Q: What does DFT-r2SCAN give for Sn3Na4O8 (P4_132, #213) (remark: without LO-TO splitting)?
A: The highest phonon wavenumber at q = 0 (without LO–TO splitting) is 604 cm^-1.